r²SCAN run on SrMg5Zn3 [#63] finished: field gradient Vzz (Sr) = 1.85 ×10²¹ V/m², field gradient's asymmetry (Sr) = 0.01, quadrupole coupling size (Sr) = 13.6 MHz, highest NQR line (Sr) = 2.27 MHz
r²SCAN+rVV10 run on NaYZnCl6 [#163] finished: field gradient Vzz (Na) = -0.042 ×10²¹ V/m², field gradient's asymmetry (Na) = 0.00, quadrupole coupling size (Na) = 0.105 MHz, highest NQR line (Na) = 0.052 MHz, field gradient Vzz (Y) = 2.19 ×10²¹ V/m², field gradient's asymmetry (Y) = 0.00
r²SCAN run on Mn2Co4Zn2C [#139] finished: field gradient Vzz (C) = -1.36 ×10²¹ V/m², field gradient's asymmetry (C) = 0.00
r²SCAN run on Sc6PdAs2S3 [#12] finished: field gradient Vzz (As) = 1.01 ×10²¹ V/m², field gradient's asymmetry (As) = 0.75, quadrupole coupling size (As) = 7.60 MHz, highest NQR line (As) = 4.14 MHz
r²SCAN run on CaRh6Zn5 [#71] finished: field gradient Vzz (Ca) = 0.27 ×10²¹ V/m², field gradient's asymmetry (Ca) = 0.69, quadrupole coupling size (Ca) = 0.262 MHz, highest NQR line (Ca) = 0.053 MHz
r²SCAN run on LaRhAg [Cmcm] finished: field gradient Vzz (Ag) = -3.29 ×10²¹ V/m², field gradient's asymmetry (Ag) = 0.06
r²SCAN run on ScFe3Rh4 [#123] finished: field gradient Vzz (Sc) = 0.19 ×10²¹ V/m², field gradient's asymmetry (Sc) = 0.00, quadrupole coupling size (Sc) = 1.00 MHz, highest NQR line (Sc) = 0.214 MHz, field gradient Vzz (Rh) = -2.66 ×10²¹ V/m², field gradient's asymmetry (Rh) = 0.93
r²SCAN run on SrPt2ZnGa [#119] finished: field gradient Vzz (Sr) = 5.25 ×10²¹ V/m², field gradient's asymmetry (Sr) = 0.00, quadrupole coupling size (Sr) = 38.7 MHz, highest NQR line (Sr) = 6.46 MHz, field gradient Vzz (Zn) = 1.48 ×10²¹ V/m², field gradient's asymmetry (Zn) = 0.00
r²SCAN+rVV10 run on NaGaSiSe4 [#63] finished: field gradient Vzz (Na) = -0.68 ×10²¹ V/m², field gradient's asymmetry (Na) = 0.63, quadrupole coupling size (Na) = 1.71 MHz, highest NQR line (Na) = 0.909 MHz, field gradient Vzz (Ga) = 1.45 ×10²¹ V/m², field gradient's asymmetry (Ga) = 0.19
r²SCAN run on RaPd(SeO3)2 [#15] finished: field gradient Vzz (Ra) = -13.4 ×10²¹ V/m², field gradient's asymmetry (Ra) = 0.35, field gradient Vzz (Se) = -34.0 ×10²¹ V/m², field gradient's asymmetry (Se) = 0.11
r²SCAN+rVV10 run on NaAg2RuBr8 [#10] finished: field gradient Vzz (Ru) = 10.2 ×10²¹ V/m², field gradient's asymmetry (Ru) = 0.91, quadrupole coupling size (Ru) = 114 MHz, highest NQR line (Ru) = 30.6 MHz
r²SCAN+U+rVV10 run on CsTl2MnBr6 [#14] finished: field gradient Vzz (Cs) = 10.8 ×10²¹ V/m², field gradient's asymmetry (Cs) = 0.61, quadrupole coupling size (Cs) = 0.898 MHz, highest NQR line (Cs) = 0.185 MHz, field gradient Vzz (Tl) = -3.72 ×10²¹ V/m², field gradient's asymmetry (Tl) = 0.61
r²SCAN+rVV10 run on C28H24CoN6O8 [#2] finished: field gradient Vzz (Co) = -12.5 ×10²¹ V/m², field gradient's asymmetry (Co) = 0.96, quadrupole coupling size (Co) = 127 MHz, highest NQR line (Co) = 24.4 MHz
r²SCAN run on NaBiZn2F8 [#65] finished: field gradient Vzz (Na) = 0.62 ×10²¹ V/m², field gradient's asymmetry (Na) = 0.88, quadrupole coupling size (Na) = 1.57 MHz, highest NQR line (Na) = 0.879 MHz, field gradient Vzz (Bi) = 5.86 ×10²¹ V/m², field gradient's asymmetry (Bi) = 0.78
r²SCAN run on KRhHF6 [P1] finished: field gradient Vzz (K) = -1.28 ×10²¹ V/m², field gradient's asymmetry (K) = 0.09, quadrupole coupling size (K) = 1.87 MHz, highest NQR line (K) = 0.937 MHz, field gradient Vzz (Rh) = -18.6 ×10²¹ V/m², field gradient's asymmetry (Rh) = 0.54
r²SCAN run on Y3Ga3Si2 [#63] finished: field gradient Vzz (Si) = -2.34 ×10²¹ V/m², field gradient's asymmetry (Si) = 0.64
r²SCAN run on Sc2CoCu2 [#139] finished: field gradient Vzz (Sc) = 0.75 ×10²¹ V/m², field gradient's asymmetry (Sc) = 0.00, quadrupole coupling size (Sc) = 3.96 MHz, highest NQR line (Sc) = 0.849 MHz, field gradient Vzz (Co) = -0.38 ×10²¹ V/m², field gradient's asymmetry (Co) = 0.00
r²SCAN run on Y5Co2Pd [#140] finished: field gradient Vzz (Co) = 3.52 ×10²¹ V/m², field gradient's asymmetry (Co) = 0.88, quadrupole coupling size (Co) = 35.8 MHz, highest NQR line (Co) = 7.03 MHz, field gradient Vzz (Pd) = -5.79 ×10²¹ V/m², field gradient's asymmetry (Pd) = 0.52
r²SCAN run on ThCr2Si2-type BaRh2As2 finished: field gradient Vzz (Ba) = -8.08 ×10²¹ V/m², field gradient's asymmetry (Ba) = 0.00, quadrupole coupling size (Ba) = 46.1 MHz, highest NQR line (Ba) = 23.0 MHz, field gradient Vzz (Rh) = 0.19 ×10²¹ V/m², field gradient's asymmetry (Rh) = 0.00
r²SCAN run on Ca2Co2CP2 [#12] finished: field gradient Vzz (Ca) = -1.13 ×10²¹ V/m², field gradient's asymmetry (Ca) = 0.99, quadrupole coupling size (Ca) = 1.12 MHz, highest NQR line (Ca) = 0.214 MHz, field gradient Vzz (Co) = 3.20 ×10²¹ V/m², field gradient's asymmetry (Co) = 0.03
r²SCAN+rVV10 run on C17H17NO3 [#11] finished: field gradient Vzz (N) = -1.99 ×10²¹ V/m², field gradient's asymmetry (N) = 0.16, quadrupole coupling size (N) = 0.981 MHz, highest NQR line (N) = 0.775 MHz
r²SCAN+rVV10 run on C6H14N8O4S2 [#15] finished: field gradient Vzz (S) = 21.2 ×10²¹ V/m², field gradient's asymmetry (S) = 0.59, quadrupole coupling size (S) = 35.6 MHz, highest NQR line (S) = 18.8 MHz
r²SCAN run on Ca4PdAg3 [#123] finished: field gradient Vzz (Pd) = -1.56 ×10²¹ V/m², field gradient's asymmetry (Pd) = 0.00, quadrupole coupling size (Pd) = 25.0 MHz, highest NQR line (Pd) = 7.49 MHz
r²SCAN run on YSc2Ru3 [#123] finished: field gradient Vzz (Y) = -3.79 ×10²¹ V/m², field gradient's asymmetry (Y) = 0.00, field gradient Vzz (Sc) = 0.56 ×10²¹ V/m², field gradient's asymmetry (Sc) = 0.00, quadrupole coupling size (Sc) = 2.96 MHz, highest NQR line (Sc) = 0.634 MHz
r²SCAN+rVV10 run on C15H12MoN2O6 [P-1] finished: field gradient Vzz (Mo) = -8.56 ×10²¹ V/m², field gradient's asymmetry (Mo) = 0.55, quadrupole coupling size (Mo) = 4.55 MHz, highest NQR line (Mo) = 1.30 MHz
r²SCAN run on FrPdF5 [#74] finished: field gradient Vzz (Fr) = 9.48 ×10²¹ V/m², field gradient's asymmetry (Fr) = 0.06
r²SCAN run on HfZr2Rh2CuAl3 [Amm2] finished: field gradient Vzz (Hf) = 16.1 ×10²¹ V/m², field gradient's asymmetry (Hf) = 0.04, quadrupole coupling size (Hf) = 1310 MHz, highest NQR line (Hf) = 281 MHz, field gradient Vzz (Zr) = 5.79 ×10²¹ V/m², field gradient's asymmetry (Zr) = 0.07
r²SCAN run on Y6P2SeS3 [C2/m] finished: field gradient Vzz (P) = 0.46 ×10²¹ V/m², field gradient's asymmetry (P) = 0.48, field gradient Vzz (Se) = 1.15 ×10²¹ V/m², field gradient's asymmetry (Se) = 0.07
r²SCAN+rVV10 run on ordered InI0.25Cl0.75 [#65] finished: field gradient Vzz (I) = 0.87 ×10²¹ V/m², field gradient's asymmetry (I) = 0.52, quadrupole coupling size (I) = 14.4 MHz, highest NQR line (I) = 4.13 MHz
r²SCAN run on NaYCu2Sb2 [#164] finished: field gradient Vzz (Cu) = 5.51 ×10²¹ V/m², field gradient's asymmetry (Cu) = 0.00, quadrupole coupling size (Cu) = 29.3 MHz, highest NQR line (Cu) = 14.7 MHz, field gradient Vzz (Sb) = -6.74 ×10²¹ V/m², field gradient's asymmetry (Sb) = 0.00
r²SCAN run on Th2PuP3 [#71] finished: field gradient Vzz (Th) = -0.63 ×10²¹ V/m², field gradient's asymmetry (Th) = 0.47, quadrupole coupling size (Th) = 47.3 MHz, highest NQR line (Th) = 13.6 MHz
r²SCAN+rVV10 run on SrMgSbI [#166] finished: field gradient Vzz (I) = -1.07 ×10²¹ V/m², field gradient's asymmetry (I) = 0.00, quadrupole coupling size (I) = 17.9 MHz, highest NQR line (I) = 5.36 MHz